{"compound": "YIn(AsO4)2", "space_group": "I-4m2", "method": "r2SCAN meta-GGA", "strongest Raman line [cm-1]": 902, "strongest Raman line percent of area": 33, "strongest Raman line efficiency [×10⁻⁹ per cm per sr]": 140, "total Raman efficiency [×10⁻⁹ per cm per sr]": 440, "mean electronic permittivity": 3.54}